| Compound | Space group | Functional | Result |
|---|---|---|---|
| Hf5VNb2Co4 | I4/mmm | PBEsol | unit cell volume 384.4 Å³; number of formula units Z 2 |
| SrMg4AsP7 | P1 | PBEsol | unit cell volume 256.0 Å³; number of formula units Z 1 |
| ScBiO2Te | I4mm | MACE-MPA-0 (machine-learned potential) | volume of the conventional unit cell (10 atoms) 185.7 Å³ |
| HfTiNbN3 | P3m1 | r2SCAN | unit-cell volume 63.85 Å³; number of atoms in the cell 6 |
| ZrPt6Ag | P4/mmm | PBEsol | unit cell volume (8 atoms) 124.9 Å³; volume per atom 15.61 Å³ |
| CoFe | R-3m | MACE-MPA-0 (machine-learned potential) | unit cell volume (hexagonal axes, Z = 3) 69.49 Å³ |
| NaBiCu2O4 | P4/mmm | r2SCAN+rVV10 | cell volume V 95.20 Å³; number of formula units Z 1 |
| SrPb3Ge2Se8 | C2 | PBEsol | unit-cell volume (Z = 2) 767.9 Å³ |